Computed values

## SrSiS3 (Pm-3m)
DFT-r2SCAN results
Voigt-Reuss-Hill Poisson ratio ν_VRH: 0.258
speed of sound (longitudinal, polycrystalline): 6.174 km s⁻¹
polycrystalline shear wave velocity: 3.529 km s⁻¹
Debye temperature from elastic wave velocities: 428.9 K

## NbOsAs (F-43m)
HSE12 results
Voigt-Reuss-Hill Poisson ratio ν_VRH: 0.327
speed of sound (longitudinal, polycrystalline): 5.572 km s⁻¹
polycrystalline shear wave velocity: 2.824 km s⁻¹
Debye temperature from elastic wave velocities: 363.2 K

## MgTiNi4 (F-43m)
DFT-PBEsol results
Voigt-Reuss-Hill Poisson ratio ν_VRH: 0.292
speed of sound (longitudinal, polycrystalline): 6.419 km s⁻¹
polycrystalline shear wave velocity: 3.478 km s⁻¹
Debye temperature from elastic wave velocities: 501.0 K